rhombohedral LaNi2Ir [R-3m] was studied in DFT-r2SCAN, where its shortest Ni–Ir bond length equals 2.45 Å and its shortest La–Ni bond length equals 2.68 Å. triclinic C12H14Cl2N2Pd [P-1] was studied in r2SCAN+rVV10, where its shortest H–C bond length equals 1.08 Å, its shortest N–C bond length equals 1.34 Å, its shortest N–Pd bond length equals 2.02 Å and its shortest Pd–Cl bond length equals 2.31 Å. monoclinic LaAgTe2 [P21/c] was studied in r2SCAN+rVV10, where its shortest Ag–Te bond length equals 2.79 Å and its shortest La–Te bond length equals 3.17 Å. Within r2SCAN+rVV10, monoclinic C18H18Cl2N2 [P21/c] is found to have a shortest C–H bond length of 1.08 Å, a shortest C–N bond length of 1.28 Å, a dNN(C–C) of 1.39 Å and a shortest C–Cl bond length of 1.75 Å. Within r2SCAN+rVV10, FrLuHgS3 [Cmcm] is found to have a shortest Hg–S bond length of 2.45 Å, a shortest Lu–S bond length of 2.73 Å and a shortest Fr–S bond length of 3.55 Å. La6Mg22Al [Fm-3m] was studied in DFT-r2SCAN, where its dNN(Mg–Mg) equals 2.97 Å, its shortest Mg–Al bond length equals 3.00 Å and its shortest La–Mg bond length equals 3.56 Å. Within DFT-r2SCAN, monoclinic AgPdF4 [C2/c] is found to have a shortest Pd–F bond length of 1.95 Å and a shortest Ag–F bond length of 2.31 Å. tetragonal Ca5Ag2Zn [I4/mcm] was studied in DFT-r2SCAN, where its dNN(Ag–Ag) equals 2.82 Å, its shortest Ca–Ag bond length equals 3.16 Å and its shortest Ca–Zn bond length equals 3.35 Å. rhombohedral Rb6OCl4 [R-3c] was studied in r2SCAN+rVV10, where its shortest Rb–O bond length equals 2.68 Å and its shortest Rb–Cl bond length equals 3.22 Å. Within DFT-r2SCAN, Hf2Au3 [I4/mmm] is found to have a shortest Hf–Au bond length of 2.85 Å. monoclinic Sr3In2As4 [C2/c] was studied in r2SCAN+rVV10, where its shortest In–As bond length equals 2.62 Å and its shortest Sr–As bond length equals 3.03 Å. tetragonal K3MnCl7 [P4/mbm] was studied in r2SCAN+U+rVV10, where its shortest Mn–Cl bond length equals 2.27 Å and its shortest K–Cl bond length equals 3.21 Å. Within DFT-r2SCAN, orthorhombic Hf2ZrSb [Cmcm] is found to have a shortest Hf–Sb bond length of 2.89 Å and a shortest Zr–Sb bond length of 2.97 Å. hexagonal Ba3Ta6Si4O26 [P-62m] was studied in DFT-r2SCAN, where its shortest Si–O bond length equals 1.60 Å, its shortest Ta–O bond length equals 1.93 Å and its shortest Ba–O bond length equals 2.86 Å. Within DFT-r2SCAN, hexagonal La3CuAu2In3 [P-62m] is found to have a shortest Cu–In bond length of 2.79 Å, a shortest Au–In bond length of 3.08 Å and a shortest La–Au bond length of 3.16 Å. triclinic KLiNp2Br8 [P-1] was studied in r2SCAN+U, where its shortest Li–Br bond length equals 2.72 Å, its shortest Np–Br bond length equals 2.86 Å and its shortest K–Br bond length equals 3.17 Å. Within DFT-r2SCAN, tetragonal Mn2Pd9Bi [P4/mmm] is found to have a shortest Mn–Pd bond length of 2.73 Å, a dNN(Pd–Pd) of 2.75 Å and a shortest Pd–Bi bond length of 2.81 Å. Within r2SCAN+rVV10, C24H22CuN4O4 [P-1] is found to have a shortest H–C bond length of 1.08 Å, a shortest C–O bond length of 1.27 Å, a shortest N–C bond length of 1.31 Å, a dNN(C–C) of 1.39 Å and a shortest Cu–O bond length of 1.92 Å. cubic K3ThF8 [Pm-3m] was studied in DFT-r2SCAN, where its shortest Th–F bond length equals 2.33 Å and its shortest K–F bond length equals 2.70 Å. RbInSnBr6 [P312] was studied in r2SCAN+rVV10, where its shortest In–Br bond length equals 2.69 Å, its shortest Sn–Br bond length equals 2.98 Å and its shortest Rb–Br bond length equals 3.37 Å. tetragonal CaPdGa2Ge [I4mm] was studied in DFT-r2SCAN, where its shortest Pd–Ge bond length equals 2.51 Å, its shortest Pd–Ga bond length equals 2.52 Å and its shortest Ca–Ge bond length equals 3.11 Å. FrNaPbF6 [P312] was studied in DFT-r2SCAN, where its shortest Pb–F bond length equals 2.08 Å, its shortest Na–F bond length equals 2.31 Å and its shortest Fr–F bond length equals 3.08 Å. Within r2SCAN+rVV10, rhombohedral RaSrBr4 [R-3m] is found to have a shortest Sr–Br bond length of 3.14 Å and a shortest Ra–Br bond length of 3.35 Å. Within r2SCAN+rVV10, Ag2GaGeTe4 [I-4] is found to have a shortest Ga–Te bond length of 2.64 Å, a shortest Ag–Te bond length of 2.75 Å and a shortest Ge–Te bond length of 2.75 Å. Within DFT-r2SCAN, elpasolite Rb2NaAlF6 [Fm-3m] is found to have a shortest Al–F bond length of 1.82 Å, a shortest Na–F bond length of 2.31 Å and a shortest Rb–F bond length of 2.93 Å. Ca4Se3 [R-3m] was studied in r2SCAN+rVV10, where its shortest Ca–Se bond length equals 2.94 Å. Within DFT-r2SCAN, tetragonal MnCo3Pt12 [P4/mmm] is found to have a shortest Co–Pt bond length of 2.73 Å, a shortest Mn–Pt bond length of 2.74 Å and a dNN(Pt–Pt) of 2.74 Å. Mg2HgTe3 [Cc] was studied in r2SCAN+rVV10, where its shortest Mg–Te bond length equals 2.78 Å and its shortest Hg–Te bond length equals 2.83 Å. Within r2SCAN+rVV10, triclinic C13H13NO3 [P-1] is found to have a shortest C–H bond length of 1.07 Å, a shortest C–O bond length of 1.21 Å, a dNN(C–C) of 1.36 Å and a shortest C–N bond length of 1.38 Å. Within DFT-r2SCAN, orthorhombic CsPaB2O6 [Pmn21] is found to have a shortest B–O bond length of 1.36 Å, a shortest Pa–O bond length of 2.11 Å and a shortest Cs–O bond length of 3.22 Å. Within r2SCAN+rVV10, orthorhombic Cs4AuCl3 [Cmmm] is found to have a shortest Cs–Cl bond length of 3.44 Å and a shortest Cs–Au bond length of 3.53 Å. Within DFT-r2SCAN, Ta5Nb5Si6 [Cm] is found to have a dNN(Si–Si) of 2.55 Å, a dNN(Ta–Ta) of 2.55 Å, a shortest Nb–Si bond length of 2.64 Å and a shortest Ta–Si bond length of 2.65 Å.